DFT results

When electron carriers in TaKB2O6 in Pmn21 is calculated with HSE06 + spin-orbit coupling, the S at carrier concentration 1e+18 cm⁻³ and T = 300 K is -538 μV/K, the S at carrier concentration 1e+19 cm⁻³ and T = 300 K is -341 μV/K, the S at carrier concentration 1e+20 cm⁻³ and T = 300 K is -162 μV/K and the S at carrier concentration 1e+21 cm⁻³ and T = 300 K is -55 μV/K.

We ran r2SCAN + spin-orbit coupling on electron carriers in AlNi2Ti2Sb in I-42d (remark: The undoped crystal's own electrons and holes change the coefficient by 10 μV/K or more up to 10¹⁸ per cm³ at 600 K and up to 10¹⁹ at 900 K, and the second set's often at heavier doping and lower temperature too. Those values hang on the gap, and on giving electrons and holes the same relaxation time. HSE06 gives these bands a gap of 0.79 eV) and found that its S at carrier concentration 1e+18 cm⁻³ and T = 300 K is -593 μV/K, its S at carrier concentration 1e+19 cm⁻³ and T = 300 K is -396 μV/K, its S at carrier concentration 1e+20 cm⁻³ and T = 300 K is -210 μV/K and its S at carrier concentration 1e+21 cm⁻³ and T = 300 K is -63 μV/K.

We ran r2SCAN + spin-orbit coupling on holes in the valence band of antifluorite PbMg2 (remark: The undoped crystal's own electrons and holes change the coefficient by 10 μV/K or more up to 10²⁰ per cm³ at 300 K, up to 10²⁰ at 600 K and up to 10²⁰ at 900 K, and the second set's often at heavier doping and lower temperature too. Those values, of which some even have their sign reversed, hang on the overlap, and on giving electrons and holes the same relaxation time. r2SCAN can close a real gap. HSE06 gives these bands no gap) and found that its S at carrier concentration 1e+18 cm⁻³ and T = 300 K is -61 μV/K, its S at carrier concentration 1e+19 cm⁻³ and T = 300 K is -58 μV/K, its S at carrier concentration 1e+20 cm⁻³ and T = 300 K is -2 μV/K and its S at carrier concentration 1e+21 cm⁻³ and T = 300 K is 20 μV/K.

When holes in Mg2TiSnO6 in R3 is calculated with HSE06 + spin-orbit coupling, the S at carrier concentration 1e+18 cm⁻³ and T = 300 K is 799 μV/K, the S at carrier concentration 1e+19 cm⁻³ and T = 300 K is 601 μV/K, the S at carrier concentration 1e+20 cm⁻³ and T = 300 K is 403 μV/K and the S at carrier concentration 1e+21 cm⁻³ and T = 300 K is 211 μV/K.